formula	space group	functional	result
BiCd₂SbO₆	R-3	LDA	unit-cell volume (hexagonal axes) 395.7 Å³; number of formula units Z 3; volume per atom 13.19 Å³
MoWO₆	P2₁/c	r2SCAN+U+rVV10	cell volume V 392.6 Å³; number of formula units Z 4
WTiSi2	P4mm	PBEsol	unit cell volume (4 atoms) 56.56 Å³
ordered Rb₁.₅KLi₀.₅Bi	R-3m	rev-vdW-DF2	unit cell volume (hexagonal axes) 1026 Å³; number of atoms in the cell 24
FeMgO₂	R-3m	PBEsol	conventional cell volume (hexagonal axes) 113.6 Å³; number of formula units Z 3
AlB2-type ZrB₂	-	SCAN	unit cell volume 30.61 Å³; number of formula units Z 1
TiSiN2O	Cm	SevenNet-0 (machine-learned potential)	unit cell volume 268.3 Å³; number of atoms in the cell 20; volume per atom 13.42 Å³
ScGaSe2Te	Imm2	rev-vdW-DF2	unit cell volume 261.3 Å³; number of atoms in the cell 10
Ba	I4/mmm	r2SCAN	unit-cell volume (2 atoms) 130.2 Å³
VGdO₄	P4/nbm	CHGNet 0.3.0 (machine-learned potential)	conventional cell volume 149.7 Å³; number of formula units Z 2
AgCuSc	P4/mmm	r2SCAN	unit cell volume (6 atoms) 100.4 Å³
BeSc₂C₂	I4/mmm	r2SCAN	conventional cell volume (Z = 2) 127.0 Å³